With r2SCAN + SOC, we obtain for the iron cobalt silicide Fe2CoSi (Immm) an orbital moments (spins along c, Co) of 0.038 μB and an orbital moments (spins along b, Co) of 0.055 μB.
With r2SCAN + SOC, we obtain for Ni2PtCu5 intermetallic (I4/mmm) an orbital moments (spins along c, Pt) of 0.003 μB, an orbital moments (spins along a, Ni) of 0.022 μB and an orbital moments (spins along a, Pt) of -0.001 μB.
With r2SCAN + SOC, we obtain for the iron cobalt gallium nitride FeCo2GaN (P4/mmm) an orbital moments (spins along c, N) of 0.004 μB, an orbital moments (spins along a, Co) of 0.028 μB and an orbital moments (spins along a, N) of 0.000 μB.
With r2SCAN + SOC, we obtain for the molybdenum iron antimonide MoFeSb (F-43m) an orbital moments (spins along a, Mo) of -0.025 μB and an orbital moments (spins along a, Fe) of 0.006 μB.